{"formula": "triclinic C9H5N", "sg": "P-1, triclinic", "case": "(001)-plane biaxial strain: +1.5%", "xc": "AK13", "electron effective mass m* [m₀]": 4.17}
{"formula": "tetragonal Co2WSi3", "sg": "P-4m2, tetragonal", "xc": "r²SCAN", "remark": "doubtful: the gap is so narrow that the bands may be inverted", "electron effective mass m* [m₀]": 0.37}
{"formula": "CsRbSb2O4", "sg": "C2", "xc": "r²SCAN", "electron effective mass m* [m₀]": 1.20}
{"formula": "TlHfSe2F", "sg": "P21/m", "xc": "r2SCAN+rVV10", "electron effective mass m* [m₀]": 0.71}
{"formula": "orthorhombic Ba2MgAs2", "sg": "Ibam, orthorhombic", "xc": "GLLB-SC", "electron effective mass m* [m₀]": 0.39}
{"formula": "rhombohedral K3Bi3PuS8", "sg": "R-3m, rhombohedral", "xc": "r2SCAN+rVV10", "electron effective mass m* [m₀]": 11.00}
{"formula": "monoclinic AgRbBi2S4", "sg": "C2, monoclinic", "xc": "TASK", "electron effective mass m* [m₀]": 0.43}
{"formula": "trigonal AcGaNpO6", "sg": "P312, trigonal", "xc": "r²SCAN", "electron effective mass m* [m₀]": 7.50}
{"formula": "tetragonal Ga4P2AsSb", "sg": "P-4m2, tetragonal", "xc": "HLE17", "electron effective mass m* [m₀]": 0.06}
{"formula": "corundum-type In2O3", "sg": "R-3c", "case": "+6.75% shear strain between [1-100] and [11-20]", "xc": "HLE16", "electron effective mass m* [m₀]": 0.23, "measured": "unstrained In2O3 (Ia-3): electron mass 0.3 m_e (crystalline)"}
{"formula": "CuTcBr6", "sg": "C2/m", "xc": "r2SCAN+rVV10", "electron effective mass m* [m₀]": 4.20}
{"formula": "trigonal CaNi2F6", "sg": "P-31m, trigonal", "xc": "r2SCAN+U", "electron effective mass m* [m₀]": 8.80}
{"formula": "Mg4Hg6Te5S3Se2", "sg": "C2", "xc": "r²SCAN", "electron effective mass m* [m₀]": 0.07}
{"formula": "tetragonal Sr3CaCl4F4", "sg": "P4mm, tetragonal", "xc": "r²SCAN", "electron effective mass m* [m₀]": 0.59}
{"formula": "rhombohedral NaZn4AsP2", "sg": "R-3m, rhombohedral", "xc": "r²SCAN", "electron effective mass m* [m₀]": 0.27}
{"formula": "orthorhombic InSbTe3", "sg": "Pnma, orthorhombic", "case": "2D sheet, 1 ML", "xc": "HSE06+D3(BJ)", "electron effective mass m* [m₀]": 0.65}
{"formula": "CaSn2O5", "sg": "C2/c", "xc": "AK13", "electron effective mass m* [m₀]": 0.43}
{"formula": "CsTlPaCl6", "sg": "P-31c", "xc": "r2SCAN+rVV10", "electron effective mass m* [m₀]": 8.70}
{"formula": "rhombohedral HfTiNi2Si2", "sg": "R3m, rhombohedral", "case": "(0001)-plane biaxial strain: -1%", "xc": "GGA-PBEsol", "electron effective mass m* [m₀]": 0.72}
{"formula": "tetragonal TlLa5S8", "sg": "I-4, tetragonal", "xc": "r²SCAN", "electron effective mass m* [m₀]": 1.20}
{"formula": "monoclinic Rb2SnW3O12", "sg": "C2, monoclinic", "xc": "r²SCAN", "electron effective mass m* [m₀]": 3.80}
{"formula": "Bi2SbAsSe2Te4", "sg": "Pm", "xc": "r2SCAN+rVV10", "electron effective mass m* [m₀]": 0.14}
{"formula": "Ag2Al2Se3S", "sg": "C2", "xc": "r²SCAN", "electron effective mass m* [m₀]": 0.19}
{"formula": "PbFCl-type LaSeF", "sg": "P4/nmm, tetragonal", "xc": "GGA-PBEsol", "electron effective mass m* [m₀]": 0.43}